Computed values

Tl2O3 in Ia-3
functional: r2SCAN
elastic constant (C11): 181 GPa
elastic constant (C12): 103 GPa
elastic constant (C44): 30.9 GPa

AgIn2PSe2 in I-4m2, no. 119
functional: r2SCAN+rVV10
elastic constant (C11): 91.5 GPa
elastic constant (C12): 33.3 GPa
elastic constant (C13): 50.8 GPa
elastic constant (C33): 76.6 GPa
elastic constant (C44): 19.1 GPa
elastic constant (C66): 10.6 GPa

Mg5PdIn4 in P4/mmm, no. 123
functional: r2SCAN
elastic constant (C11): 78.4 GPa
elastic constant (C12): 35.2 GPa
elastic constant (C13): 47.0 GPa
elastic constant (C33): 63.9 GPa
elastic constant (C44): 16.3 GPa
elastic constant (C66): 32.0 GPa

Ho3Cu3Sb4 in I-43d, no. 220
functional: r2SCAN
elastic constant (C11): 161 GPa
elastic constant (C12): 46.9 GPa
elastic constant (C44): 55.6 GPa